Compound, Symmetry, Case, Functional, Remark, Result
diamond cubic Si, Fd-3m, Pt on Si's site next to Sb on Si's site, r2SCAN, at or just beyond a band edge in HSE06, charge-state transition level (2+/+) referenced to the VBM -0.12 eV
monoclinic hafnium oxide, -, Ca–Li defect pair (Ca_Hf–Li_i), PBE0, the host may rearrange around Ca_Hf–Li_i(+1), charge-state transition level (+/-) referenced to the VBM 1.29 eV
TlLaGeSe4, #61, Tl monovacancy, r²SCAN+rVV10 with HSE06 band edges, further charges may be stable, charge-state transition level (0/-) referenced to the VBM 0.10 eV; charge-state transition level (0/-) under the CBM 1.89 eV
LaCuSe2, #14, Mn substitutional on Cu, r²SCAN with HSE06 band edges, further charges may be stable, charge-state transition level (+/0) referenced to the VBM 1.42 eV; charge-state transition level (+/0) under the CBM 0.31 eV